DFT results

compound, space group, method, volume of the unit cell [Å³], number of atoms in the cell
orthorhombic Mg2CoAlO5, Ima2, PBE+U, 353.5, 36